Computed values

With r2SCAN meta-GGA, we obtain for La9Sn3N2 [P-3m1] a formation energy of -0.9 eV per atom.
With r2SCAN meta-GGA, we obtain for Ca<sub>6</sub>Pt<sub>5</sub>Au [Immm] a states at the Fermi level of 0.15 per eV per atom.
With r2SCAN+rVV10, we obtain for Nd2Pd3Sb4 [P-4m2] (remark: 4f moments left out) a magnetic moment of 0.0 μB per atom.
Calculations on fergusonite LaNbO<sub>4</sub> [C2/c] (+1.6% uniaxial strain parallel to [001]) with HSE06+BSE (remark: doubtful) yield a binding energy of the lowest direct exciton of 0.737 eV, an energy of the lowest bright exciton of 5.013 eV and a refractive index at 589 nm with excitons of 2.183. As measured, unstrained LaNbO4 (C2/c) has a refractive index of 2.2 (at 589 nm, greatest principal value).
Calculations on Ag<sub>2</sub>IrO<sub>4</sub> [C2/m] with r2SCAN meta-GGA yield a net spin moment (with spin-orbit coupling) of 0.53 μB per formula unit.
With HSE06 hybrid DFT, we obtain for Ba<sub>3</sub>GaS<sub>4</sub>Br [Pnma] a calculated least direct gap of 4.07 eV and a calculated band gap with spin-orbit coupling of 4.05 eV.
With r2SCAN meta-GGA, we obtain for a Hf<sub>2</sub>N<sub>2</sub>Te(0001) slab [P6<sub>3</sub>/mmc] a surface energy of 0.7 J/m².
Calculations on Ta2NiZn3 [P63/mmc] with r2SCAN meta-GGA yield an interband ε2 (3 eV) of 13 and an interband ε2 (5 eV) of 7.5.
With r2SCAN meta-GGA, we obtain for Ta5AlGe2 [I4/mcm] an interband ε2 (0.5 eV) of 73, an interband ε2 (0.75 eV) of 53, an interband ε2 (1 eV) of 38, an interband ε2 (1.25 eV) of 31, an interband ε2 (1.5 eV) of 26 and an interband ε2 (2 eV) of 20.
With r2SCAN meta-GGA, we obtain for OsMoRe2O12 [P4/mmm] a density of 6.67 g/cm³, an energy above competing phases of 21 meV/atom and a cohesive energy of 5.54 eV/atom.
With r2SCAN+rVV10, we obtain for melt-quenched amorphous Sb–Se (26 at.% Sb and 74 at.% Se) (remark: this method failed its lab check; its conductivities tend to be low) a Allen-Feldman thermal conductivity (100 K) of 0.142 W/(m K), a Allen-Feldman thermal conductivity (150 K) of 0.149 W/(m K), a Allen-Feldman thermal conductivity (200 K) of 0.152 W/(m K), a Allen-Feldman thermal conductivity (250 K) of 0.153 W/(m K), a Allen-Feldman thermal conductivity (400 K) of 0.155 W/(m K) and a Allen-Feldman thermal conductivity (500 K) of 0.155 W/(m K).
Calculations on Sr<sub>3</sub>Ca<sub>4</sub>Ag<sub>4</sub> [Immm] with r2SCAN meta-GGA yield a shear modulus of 10.0 GPa, a Young's modulus of 26.7 GPa, a Poisson ratio of 0.33, a density of 3.90 g/cm³, a hydrostatic bulk modulus of 26.9 GPa and a universal anisotropy index of 0.67.